Eu<sub>3</sub>GeO<sub>5</sub> (Cmc2<sub>1</sub>, #36) by r2SCAN → formation enthalpy -2.7 eV per atom
Ta<sub>4</sub>CuSe<sub>8</sub> (F-43m, #216) by r²SCAN+rVV10 → formation enthalpy -0.8 eV per atom
HfPtSn (F-43m) by PBEsol → formation enthalpy -1.0 eV per atom
In3PAs2 (I-4m2) by PBEsol → formation enthalpy -0.2 eV per atom
Cu<sub>3</sub>WAs<sub>4</sub> (Cm, #8) by r²SCAN+rVV10 → formation enthalpy 0.0 eV per atom
Ru4CoPt3Al8 (I4/mmm) by PET-OMat-S (machine-learned potential) → formation enthalpy -0.9 eV per atom
NbAlO<sub>3</sub> (P2/c, #13) by r2SCAN → formation enthalpy -2.9 eV per atom
AsSeCl (P2<sub>1</sub>/c, #14) by r²SCAN+rVV10 → formation enthalpy -0.5 eV per atom